Calculated properties

Calculations on Mg2CoBr6 (P-31m) with HSE06 yield a theoretical band gap E_g of 3.9 eV.
Calculations on Ga6P5As (No. 5) with PBEsol yield a mean high-frequency relative permittivity of 11.06 and a direction-averaged n(0) of 3.326.
With r2SCAN, we obtain for ω-Nb (No. 191) a Nb 4d PDOS per atom integrated over occupied states of 4.2 and a niobium 4d band centre (filled states only, Fermi level at zero) of -1.88 eV.
Calculations on Fe6CAs2 (No. 162) (at 10 GPa) with PBEsol yield a theoretical band gap E_g of 0.0 eV.
Calculations on Cd3In2GaP3Se3 (No. 8) with HISS+SOC yield a frequency of the lowest Γ-point optical mode (negative values denote imaginary frequencies) of 50.69 1/cm.
Calculations on the point defect Eu(Dy) in double perovskite Sr2DyNbO6 with r2SCAN with HSE06 band edges yield a photoluminescence linewidth at 300 K for recombination of a conduction-band electron with the defect in charge state +1 of 0.54 eV.
Calculations on K2PtTeS (No. 44) with r2SCAN+rVV10 yield an electric field gradient V_zz at S of -9.57 ×10²¹ V/m², a sulfur electric field gradient (EFG) asymmetry parameter of 0.59, an absolute value of eQV_zz/h at the sulfur nucleus of 16.1 MHz and a highest-frequency S NQR line of 8.49 MHz.
With r2SCAN+rVV10, we obtain for orthorhombic W2C(010) grown on tetragonal TeO2(100) (remark: this method failed a lab check: work of separation) a work of separation W_sep of 3.39 J/m².